crystal	symmetry	case	theory	remark	result
Nb3PdO8	Cm	-	DFT (PBEsol)	-	density of states N(E) averaged over approximately E_F ± 0.4 eV 0.225 states/eV per atom
a-LaO0.91N0.39/4H-SiC gate stack	-	-	dielectric-dependent PBE0	a learned potential made the glass	calculated band-gap energy of the gate insulator 2.801 eV
InBN2	P-4m2	-	DFT (PBEsol)	-	electron band mass 0.16 mₑ
RbTlHfSe3	P21/m	-	HSE06 hybrid DFT	-	calculated electronic band gap of a single layer 2.10 eV
MgTa2O6	Pbcn	-	r2SCAN meta-GGA	-	Mg-projected mean phonon frequency 306 cm^-1; Ta-projected mean phonon frequency 182 cm^-1; O-projected mean phonon frequency 477 cm^-1
Mg3Pd12Zn	P4/mmm	-	r2SCAN meta-GGA	-	perceptual lightness L* 81; a* 1; b* -2; CIELAB chroma 2
La3AlC	Pm-3m	at the lattice parameters of La3AlO	DFT (PBEsol)	-	calculated band gap 0.00 eV
Sr3Hg3Sb4	I-43d	temperature: 300	r2SCAN meta-GGA	-	lattice thermal conductivity along the most conductive direction at room temperature (BTE, r2SCAN) 0.43 W m-1 K-1; average LTC at room temperature excluding isotope scattering, from r2SCAN Boltzmann transport calculations 0.44 W m-1 K-1; four-phonon contribution to the total scattering rate of heat-carrying phonons at room temperature (BTE, r2SCAN) 22.3 %; thermal-conductivity-weighted median phonon mean free path at room temperature from r2SCAN BTE calculations 14.7 nm; aa component of the lattice thermal conductivity tensor at room temperature (BTE with r2SCAN force constants) 0.43 W m-1 K-1; lattice contribution to the thermal conductivity along b at room temperature (Boltzmann transport, r2SCAN meta-GGA) 0.43 W m-1 K-1